Calculated properties

Mg-Bi compound MgBi2 in C2/m, monoclinic / r2SCAN+rVV10 / bismuth 6s density of states at the Fermi energy per eV per bismuth atom: 0.019 / bismuth 6p density of states at the Fermi energy per eV per bismuth atom: 0.52
C2H8INS in P21/c / r2SCAN+rVV10 / average electron effective mass: 0.88 m0